We ran HSE06 + SOC on holes in the valence band of walstromite (Ca2BaSi3O9) and found that its Seebeck coefficient at 900 K and a carrier concentration of 1e+18 cm⁻³ is 741 μV K⁻¹, its Seebeck coefficient at 900 K and a carrier concentration of 1e+19 cm⁻³ is 543 μV K⁻¹, its Seebeck coefficient at 900 K and a carrier concentration of 1e+20 cm⁻³ is 343 μV K⁻¹ and its Seebeck coefficient at 900 K and a carrier concentration of 1e+21 cm⁻³ is 129 μV K⁻¹.

We ran r2SCAN + SOC on electrons in SrTaF7 (space group P21/m) (remark: The electrons are so heavy that they may hop rather than move in bands, which the calculation assumes) and found that its Seebeck coefficient at 900 K and a carrier concentration of 1e+18 cm⁻³ is -861 μV K⁻¹, its Seebeck coefficient at 900 K and a carrier concentration of 1e+19 cm⁻³ is -663 μV K⁻¹, its Seebeck coefficient at 900 K and a carrier concentration of 1e+20 cm⁻³ is -464 μV K⁻¹ and its Seebeck coefficient at 900 K and a carrier concentration of 1e+21 cm⁻³ is -264 μV K⁻¹.

When holes in BaSiTe3 (space group P-1) is calculated with r2SCAN + SOC (remark: The undoped crystal's own electrons and holes change the coefficient by 10 μV/K or more up to 10¹⁸ per cm³ at 900 K, and the second set's often at heavier doping and lower temperature too. Those values hang on the gap, and on giving electrons and holes the same relaxation time. r2SCAN usually makes a gap too narrow. HSE06 gives these bands a gap of 1.43 eV), the Seebeck coefficient at 900 K and a carrier concentration of 1e+18 cm⁻³ is 581 μV K⁻¹, the Seebeck coefficient at 900 K and a carrier concentration of 1e+19 cm⁻³ is 486 μV K⁻¹, the Seebeck coefficient at 900 K and a carrier concentration of 1e+20 cm⁻³ is 292 μV K⁻¹ and the Seebeck coefficient at 900 K and a carrier concentration of 1e+21 cm⁻³ is 110 μV K⁻¹.

We ran r2SCAN + SOC on electrons as charge carriers in Pb4SeBr6 (space group Imm2, No. 44) and found that its Seebeck coefficient at 900 K and a carrier concentration of 1e+18 cm⁻³ is -631 μV K⁻¹, its Seebeck coefficient at 900 K and a carrier concentration of 1e+19 cm⁻³ is -433 μV K⁻¹, its Seebeck coefficient at 900 K and a carrier concentration of 1e+20 cm⁻³ is -243 μV K⁻¹ and its Seebeck coefficient at 900 K and a carrier concentration of 1e+21 cm⁻³ is -77 μV K⁻¹.

When electrons as charge carriers in melilite-type dibarium magnesium disilicate is calculated with HSE06 + SOC, the Seebeck coefficient at 900 K and a carrier concentration of 1e+18 cm⁻³ is -541 μV K⁻¹, the Seebeck coefficient at 900 K and a carrier concentration of 1e+19 cm⁻³ is -344 μV K⁻¹ and the Seebeck coefficient at 900 K and a carrier concentration of 1e+20 cm⁻³ is -162 μV K⁻¹.

When holes in the valence band of LiBr·H2O (space group Cmcm, No. 63) is calculated with HSE06 + SOC, the Seebeck coefficient at 900 K and a carrier concentration of 1e+18 cm⁻³ is 845 μV K⁻¹, the Seebeck coefficient at 900 K and a carrier concentration of 1e+19 cm⁻³ is 646 μV K⁻¹, the Seebeck coefficient at 900 K and a carrier concentration of 1e+20 cm⁻³ is 448 μV K⁻¹ and the Seebeck coefficient at 900 K and a carrier concentration of 1e+21 cm⁻³ is 253 μV K⁻¹.

When holes in YCu4In (space group F-43m) is calculated with r2SCAN + SOC (remark: The undoped crystal's own electrons and holes change the coefficient by 10 μV/K or more up to 10²⁰ per cm³ at 300 K, up to 10²¹ at 600 K and up to 10²¹ at 900 K, and the second set's often at heavier doping and lower temperature too. Those values hang on the overlap, and on giving electrons and holes the same relaxation time. r2SCAN can close a real gap. HSE06 gives these bands no gap), the Seebeck coefficient at 900 K and a carrier concentration of 1e+18 cm⁻³ is 6 μV K⁻¹, the Seebeck coefficient at 900 K and a carrier concentration of 1e+19 cm⁻³ is 9 μV K⁻¹, the Seebeck coefficient at 900 K and a carrier concentration of 1e+20 cm⁻³ is 40 μV K⁻¹ and the Seebeck coefficient at 900 K and a carrier concentration of 1e+21 cm⁻³ is 135 μV K⁻¹.

We ran HSE06 + SOC on electrons as charge carriers in cobalt triphosphide (space group Im-3, No. 204) and found that its Seebeck coefficient at 900 K and a carrier concentration of 1e+18 cm⁻³ is 46 μV K⁻¹, its Seebeck coefficient at 900 K and a carrier concentration of 1e+19 cm⁻³ is -32 μV K⁻¹, its Seebeck coefficient at 900 K and a carrier concentration of 1e+20 cm⁻³ is -270 μV K⁻¹ and its Seebeck coefficient at 900 K and a carrier concentration of 1e+21 cm⁻³ is -152 μV K⁻¹.

When electrons as charge carriers in MgBaSe2 (space group Cmcm, No. 63) is calculated with HSE06 + SOC, the Seebeck coefficient at 900 K and a carrier concentration of 1e+18 cm⁻³ is -539 μV K⁻¹, the Seebeck coefficient at 900 K and a carrier concentration of 1e+19 cm⁻³ is -342 μV K⁻¹ and the Seebeck coefficient at 900 K and a carrier concentration of 1e+20 cm⁻³ is -161 μV K⁻¹.

We ran r2SCAN + SOC on electrons as charge carriers in InMg2AgTe4 (space group I-42m, No. 121) and found that its Seebeck coefficient at 900 K and a carrier concentration of 1e+18 cm⁻³ is -504 μV K⁻¹, its Seebeck coefficient at 900 K and a carrier concentration of 1e+19 cm⁻³ is -317 μV K⁻¹, its Seebeck coefficient at 900 K and a carrier concentration of 1e+20 cm⁻³ is -176 μV K⁻¹ and its Seebeck coefficient at 900 K and a carrier concentration of 1e+21 cm⁻³ is -75 μV K⁻¹.

We ran HSE06 + SOC on holes in the valence band of Al2Ag2SeS3 (space group C2, No. 5) and found that its Seebeck coefficient at 900 K and a carrier concentration of 1e+18 cm⁻³ is 808 μV K⁻¹, its Seebeck coefficient at 900 K and a carrier concentration of 1e+19 cm⁻³ is 610 μV K⁻¹, its Seebeck coefficient at 900 K and a carrier concentration of 1e+20 cm⁻³ is 411 μV K⁻¹ and its Seebeck coefficient at 900 K and a carrier concentration of 1e+21 cm⁻³ is 212 μV K⁻¹.

When holes in the valence band of TaRhO4 (space group I41md, No. 109) is calculated with HSE06 + SOC, the Seebeck coefficient at 900 K and a carrier concentration of 1e+18 cm⁻³ is 756 μV K⁻¹, the Seebeck coefficient at 900 K and a carrier concentration of 1e+19 cm⁻³ is 558 μV K⁻¹, the Seebeck coefficient at 900 K and a carrier concentration of 1e+20 cm⁻³ is 361 μV K⁻¹ and the Seebeck coefficient at 900 K and a carrier concentration of 1e+21 cm⁻³ is 175 μV K⁻¹.

When electrons in SrZrN2 (space group R-3m) is calculated with r2SCAN + SOC (remark: The undoped crystal's own electrons and holes change the coefficient by 10 μV/K or more up to 10¹⁸ per cm³ at 600 K and up to 10¹⁹ at 900 K, and the second set's often at heavier doping and lower temperature too. Those values hang on the gap, and on giving electrons and holes the same relaxation time. r2SCAN usually makes a gap too narrow. HSE06 gives these bands a gap of 1.15 eV), the Seebeck coefficient at 900 K and a carrier concentration of 1e+18 cm⁻³ is -270 μV K⁻¹, the Seebeck coefficient at 900 K and a carrier concentration of 1e+19 cm⁻³ is -385 μV K⁻¹, the Seebeck coefficient at 900 K and a carrier concentration of 1e+20 cm⁻³ is -220 μV K⁻¹ and the Seebeck coefficient at 900 K and a carrier concentration of 1e+21 cm⁻³ is -77 μV K⁻¹.

We ran HSE06 + SOC on electrons as charge carriers in NbBaO2N (space group P4mm, No. 99) and found that its Seebeck coefficient at 900 K and a carrier concentration of 1e+18 cm⁻³ is -639 μV K⁻¹, its Seebeck coefficient at 900 K and a carrier concentration of 1e+19 cm⁻³ is -442 μV K⁻¹, its Seebeck coefficient at 900 K and a carrier concentration of 1e+20 cm⁻³ is -247 μV K⁻¹ and its Seebeck coefficient at 900 K and a carrier concentration of 1e+21 cm⁻³ is -73 μV K⁻¹.

When holes in the valence band of zircon-type scandium(III) phosphate (space group I41/amd, No. 141) is calculated with r2SCAN + SOC, the Seebeck coefficient at 900 K and a carrier concentration of 1e+18 cm⁻³ is 827 μV K⁻¹, the Seebeck coefficient at 900 K and a carrier concentration of 1e+19 cm⁻³ is 629 μV K⁻¹, the Seebeck coefficient at 900 K and a carrier concentration of 1e+20 cm⁻³ is 432 μV K⁻¹ and the Seebeck coefficient at 900 K and a carrier concentration of 1e+21 cm⁻³ is 247 μV K⁻¹.

When holes in ZnCrO4 (space group Cmcm) is calculated with r2SCAN + SOC, the Seebeck coefficient at 900 K and a carrier concentration of 1e+18 cm⁻³ is 768 μV K⁻¹, the Seebeck coefficient at 900 K and a carrier concentration of 1e+19 cm⁻³ is 570 μV K⁻¹, the Seebeck coefficient at 900 K and a carrier concentration of 1e+20 cm⁻³ is 376 μV K⁻¹ and the Seebeck coefficient at 900 K and a carrier concentration of 1e+21 cm⁻³ is 204 μV K⁻¹.